Simulation summary

A selenium-on-arsenic antisite defect (Se_{As}) in SbAs₃Se₆ (P2₁/m) (site 2e at 0.36 0.25 0.95) was studied in hybrid DFT (HSE06) (remark: further charges may be stable), where its (+/−) charge transition level above the VBM equals 0.80 eV and its (+/−) charge transition level below the CBM equals 0.15 eV.